Calculated properties

Task: estimate the r2SCAN+rVV10 result for C₄H₁₂O₃P₂ (No. 15).
Answer: isochoric molar heat capacity at 50 K 46 J/(mol K), isochoric molar heat capacity at 100 K 97 J/(mol K), isochoric molar heat capacity at 200 K 164 J/(mol K), isochoric molar heat capacity at 298 K 212 J/(mol K), isochoric molar heat capacity at 600 K 323 J/(mol K) and isochoric molar heat capacity at 1000 K 401 J/(mol K)